Calculations on CaPd₂Sb (R3̄m) with r2SCAN yield an energy above the convex hull of 63 meV/atom, a cohesive energy of the solid of 3.98 eV atom⁻¹, a Fermi-level density of states of 0.44 per eV per atom, an unrenormalized Sommerfeld coefficient γ_0 of 4.16 mJ/(mol K²), a density of 7.18 g cm⁻³ and a formation energy with SOC of -0.766 eV atom⁻¹.
With r2SCAN, we obtain for GaPd₂Y (P6₃/mmc) an energy above the convex hull of 5 meV/atom, a cohesive energy of the solid of 4.71 eV atom⁻¹, a Fermi-level density of states of 0.53 per eV per atom, an unrenormalized Sommerfeld coefficient γ_0 of 5.00 mJ/(mol K²) and a density of 8.29 g cm⁻³.
With r2SCAN, we obtain for Al₃MgPt₄Sr₂ (P4̄m2) an energy above the convex hull of 3 meV/atom, a cohesive energy of the solid of 4.89 eV atom⁻¹, a Fermi-level density of states of 0.40 per eV per atom, an unrenormalized Sommerfeld coefficient γ_0 of 9.5 mJ/(mol K²), a density of 8.75 g cm⁻³ and a formation energy with SOC of -0.984 eV atom⁻¹.
With r2SCAN, we obtain for In₂MgSc₂ (P4/mbm) an energy above the convex hull of 67 meV/atom, a cohesive energy of the solid of 3.30 eV atom⁻¹, a Fermi-level density of states of 0.65 per eV per atom, an unrenormalized Sommerfeld coefficient γ_0 of 7.60 mJ/(mol K²) and a density of 4.86 g cm⁻³.
Calculations on Ir₂Ni (Cmcm) with r2SCAN yield an energy above the convex hull of 71 meV/atom, a cohesive energy of the solid of 6.24 eV atom⁻¹, a Fermi-level density of states of 1.14 per eV per atom, an unrenormalized Sommerfeld coefficient γ_0 of 8.04 mJ/(mol K²), a density of 18.74 g cm⁻³ and a formation energy with SOC of 0.043 eV atom⁻¹.
Calculations on Hf₃NiSi₃ (C2/m) with r2SCAN yield an energy above the convex hull of 0.0 meV/atom, a cohesive energy of the solid of 6.28 eV atom⁻¹, a Fermi-level density of states of 0.37 per eV per atom, an unrenormalized Sommerfeld coefficient γ_0 of 6.09 mJ/(mol K²), a density of 10.13 g cm⁻³ and a formation energy with SOC of -0.890 eV atom⁻¹.
Calculations on Ca₂Cu₂Mg (Immm) with r2SCAN yield an energy above the convex hull of 19 meV/atom, a cohesive energy of the solid of 2.83 eV atom⁻¹, a Fermi-level density of states of 0.61 per eV per atom, an unrenormalized Sommerfeld coefficient γ_0 of 7.20 mJ/(mol K²) and a density of 3.35 g cm⁻³.
With r²SCAN+rVV10, we obtain for Bi₂La₃Se (Immm) an energy above the convex hull of 19 meV/atom, a cohesive energy of the solid of 5.02 eV atom⁻¹, a Fermi-level density of states of 0.36 per eV per atom, an unrenormalized Sommerfeld coefficient γ_0 of 5.10 mJ/(mol K²), a density of 7.52 g cm⁻³ and a formation energy with SOC of -1.600 eV atom⁻¹.
With r2SCAN, we obtain for AlNi₆Sb (P4/mmm) an energy above the convex hull of 9 meV/atom, a cohesive energy of the solid of 4.52 eV atom⁻¹, a Fermi-level density of states of 0.62 per eV per atom, an unrenormalized Sommerfeld coefficient γ_0 of 11.68 mJ/(mol K²), a density of 8.85 g cm⁻³ and a formation energy with SOC of -0.265 eV atom⁻¹.
With r²SCAN+rVV10, we obtain for Ga₂InSe₄ (P4̄2m) an energy above the convex hull of 139 meV/atom, a cohesive energy of the solid of 3.34 eV atom⁻¹, a Fermi-level density of states of 0.33 per eV per atom, an unrenormalized Sommerfeld coefficient γ_0 of 5.46 mJ/(mol K²) and a density of 4.97 g cm⁻³.
Calculations on Ba₅In₆ (P6̄m2) with r2SCAN yield an energy above the convex hull of 43 meV/atom, a cohesive energy of the solid of 2.79 eV atom⁻¹, a Fermi-level density of states of 0.57 per eV per atom, an unrenormalized Sommerfeld coefficient γ_0 of 14.9 mJ/(mol K²) and a density of 5.60 g cm⁻³.
Calculations on Ca₅Fe₅Mn₃O₂₄Sr₃ (P1) with r²SCAN+U yield an energy above the convex hull of 28 meV/atom, a Fermi-level density of states of 0.12 per eV per atom, an unrenormalized Sommerfeld coefficient γ_0 of 11.2 mJ/(mol K²) and a density of 4.92 g cm⁻³.
Calculations on MoRu₂V₅ (I4/mmm) with r2SCAN yield an energy above the convex hull of 5 meV/atom, a cohesive energy of the solid of 5.52 eV atom⁻¹, a Fermi-level density of states of 0.68 per eV per atom, an unrenormalized Sommerfeld coefficient γ_0 of 12.72 mJ/(mol K²) and a density of 8.52 g cm⁻³.
Calculations on CSSc₂ (R3̄m) with r2SCAN yield an energy above the convex hull of 0.0 meV/atom, a cohesive energy of the solid of 6.21 eV atom⁻¹, a Fermi-level density of states of 0.03 per eV per atom, an unrenormalized Sommerfeld coefficient γ_0 of 0.24 mJ/(mol K²) and a density of 3.65 g cm⁻³.
Calculations on ErSi (erbium monosilicide) (Cmcm) with r2SCAN yield an energy above the convex hull of 0.0 meV/atom, a Fermi-level density of states of 0.45 per eV per atom, an unrenormalized Sommerfeld coefficient γ_0 of 2.12 mJ/(mol K²) and a density of 7.79 g cm⁻³. Experimentally, it has a density of 7.852 g/cm³ (TlI type, X-ray).
Calculations on Au₆Cu₂Ge (C2/m) with r2SCAN yield an energy above the convex hull of 77 meV/atom, a cohesive energy of the solid of 3.53 eV atom⁻¹, a Fermi-level density of states of 0.31 per eV per atom, an unrenormalized Sommerfeld coefficient γ_0 of 6.57 mJ/(mol K²), a density of 15.67 g cm⁻³ and a formation energy with SOC of 0.041 eV atom⁻¹.